Simulation summary

formula & space group & theory & calculated lowest direct bandgap including spin-orbit interaction [eV] \\
\hline
CsPbScI$_{6}$ & No. 149 & r2SCAN+rVV10 & 2.40 \\
SrTeSe$_{2}$ & No. 6 & r2SCAN+rVV10 & 1.02 \\
C$_{6}$H$_{12}$Cl$_{2}$HgN$_{4}$O$_{3}$ & No. 2 & r2SCAN+rVV10 & 3.34 \\